Within r2SCAN, ordered Ta0.5Nb0.5W3 [P4/mmm, No. 123] is found to have a volume of the unit cell of 130.9 Å³, a number of atoms in the cell of 8 and a volume per atom of 16.36 Å³.
Within PET-OMAD-S (machine-learned potential), Y3AlC [Pm-3m] is found to have a conventional cell volume of 113.2 Å³ and a number of atoms in the cell of 5.
Ga6 In1 P4 Sb3 [Cm, No. 8] was studied in r2SCAN, where its cell volume V equals 681.3 Å³, its number of atoms in the cell equals 28 and its volume per atom equals 24.33 Å³.
Within rigid-ion Morse (force field), beta-cristobalite SiO2 [I-42d] (remark: doubtful) is found to have a cell volume V (12 atoms) of 204.1 Å³.
Within PBE+D3(BJ), Al2TeSe [P-6m2] is found to have a cell volume V of 219.5 Å³ and a number of formula units Z of 2.
Within SevenNet-l3i5 (machine-learned potential), CaHF [F-43m] is found to have a volume of the unit cell of 163.7 Å³ and a number of atoms in the cell of 12.
Within PET-MAD-S 1.6 (machine-learned potential), Al4 C2 Sn1 [R3m, No. 160] is found to have a cell volume V (hexagonal axes) of 318.4 Å³ and a number of atoms in the cell of 21.
tetragonal spinel Mn3O4 was studied in r2SCAN+U, at 300 K with vibrations, where its volume of the conventional unit cell (Z = 4) equals 320.0 Å³.
Within rev-vdW-DF2, As3 Ga1 In2 [Imm2, No. 44] is found to have a cell volume V (Z = 2) of 331.8 Å³.
Au2 Li1 Sn1 [Fm-3m, No. 225] was studied in PET-OMat-S (machine-learned potential), where its unit cell volume equals 301.2 Å³ and its number of atoms in the cell equals 16.
Ag3 Sb1 Se4 [Pmn21, No. 31] was studied in r2SCAN+rVV10, where its volume of the unit cell equals 417.0 Å³, its number of atoms in the cell equals 16 and its volume per atom equals 26.06 Å³.
Within LDA, Al1 H3 [R-3c, No. 167] is found to have a cell volume V (hexagonal axes, 24 atoms) of 186.6 Å³.
GdBi30CrSe40S8 [P1] was studied in r2SCAN+rVV10, where its cell volume equals 2347 Å³, its number of atoms in the cell equals 80 and its volume per atom equals 29.34 Å³.
Ti7Fe5Co [Cm] was studied in EAM (force field), where its unit cell volume equals 374.5 Å³ and its number of formula units Z equals 2.
CuPt-ordered GaP0.5As0.5 was studied in PBE, where its conventional cell volume (hexagonal axes, 12 atoms) equals 267.0 Å³ and its volume per atom equals 22.25 Å³.
Within PET-OMat-S (machine-learned potential), Mo1 Ru1 [P-6m2, No. 187] is found to have a volume of the unit cell (2 atoms) of 29.47 Å³ and a volume per atom of 14.74 Å³.
Within r2SCAN+rVV10, Al1 In1 Mg1 Se4 [I-4, No. 82] is found to have a unit-cell volume of 376.6 Å³ and a number of atoms in the cell of 14.
Within r2SCAN, Cu1 Hf3 In2 Pt2 Sb1 [I-4m2, No. 119] is found to have a conventional cell volume of 374.2 Å³ and a number of atoms in the cell of 18.
Within PBE, Li1 O1 S1 V1 [P3m1, No. 156] is found to have a cell volume V of 46.49 Å³ and a number of atoms in the cell of 4.
Within r2SCAN, m-HfO2 is found to have a unit cell volume (Z = 4) of 137.9 Å³.
B4 Co1 Fe1 W4 [P4/m, No. 83] was studied in r2SCAN, where its conventional cell volume (Z = 1) equals 103.8 Å³.
S1 V1 [Cmcm, No. 63] was studied in r2SCAN+rVV10, where its cell volume V (Z = 8) equals 251.8 Å³.
Sr2MgWO6 [P21/c] was studied in r2SCAN, where its unit cell volume equals 247.4 Å³, its number of atoms in the cell equals 20 and its volume per atom equals 12.37 Å³.
Cl6 O2 S2 [P-1, No. 2] was studied in r2SCAN+D4, where its cell volume V equals 258.6 Å³ and its number of atoms in the cell equals 10.